Pb$_3$Se$_2$S in Immm, #71 by r²SCAN+rVV10 => energy above hull 6 meV/atom, cohesive energy 3.63 eV/atom, density 8.01 g/cm³, formation energy with spin-orbit coupling -0.555 eV/atom
PrOF in R-3m by r2SCAN (remark: 4f levels left out) => energy above hull 0.0 meV/atom, density 6.31 g/cm³ [measured: PrOF (phase not stated): density = 6.4 g/cm³]
Cs$_2$K$_4$Cu$_2$O$_5$ in C2, #5 by r²SCAN+U => energy above hull 24 meV/atom, density 3.90 g/cm³
Ca5Ga2Sb6 in Pbam by r²SCAN+rVV10 => energy above hull 0.0 meV/atom, cohesive energy 3.53 eV/atom, density 4.76 g/cm³, formation energy with spin-orbit coupling -0.921 eV/atom [measured: density = 4.7 g/cm³ (orthorhombic, from X-ray cell)]
CsBe$_2$H$_5$ in P4$_1$32, #213 by r2SCAN => energy above hull 0.0 meV/atom, cohesive energy 2.75 eV/atom, density 2.59 g/cm³
Ba8Y4CuW3O24 in I4/mmm by r2SCAN => energy above hull 23 meV/atom, cohesive energy 6.28 eV/atom, density 6.80 g/cm³, formation energy with spin-orbit coupling -3.060 eV/atom
Cd$_3$MnCl$_8$ in R$\bar{3}$m, #166 by r²SCAN+U+rVV10 => energy above hull 3 meV/atom, density 3.86 g/cm³
K$_3$Ce$_2$HoS$_6$ in C2/m, #12 by r²SCAN+rVV10 (remark: 4f levels left out) => energy above hull 6 meV/atom, density 3.87 g/cm³, net moment without the 4f moments of Ho 0.00 μB per formula unit
pyrochlore Cd$_2$Ru$_2$O$_7$ by r2SCAN => energy above hull 0.0 meV/atom, cohesive energy 4.36 eV/atom, density 6.88 g/cm³
6H-CdI2 in P-3m1 by r²SCAN+rVV10 => energy above hull 0.0 meV/atom, cohesive energy 2.12 eV/atom, density 5.64 g/cm³, formation energy with spin-orbit coupling -0.696 eV/atom [measured: CdI2 (hexagonal): density = 5.64 g/cm³ (298 K); CdI2 (phase not stated): cohesive energy = 1.82 eV per atom (heats of formation), formation enthalpy = -48.4 kcal/mol (298 K)]
Cs$_2$IrF$_7$ in C2/c, #15 by r2SCAN => energy above hull 23 meV/atom, cohesive energy 3.74 eV/atom, density 5.36 g/cm³, formation energy with spin-orbit coupling -2.299 eV/atom
SrCaYBiO$_6$ in P$\bar{1}$, #2 by r2SCAN => energy above hull 3 meV/atom, cohesive energy 5.40 eV/atom, density 6.04 g/cm³, formation energy with spin-orbit coupling -2.616 eV/atom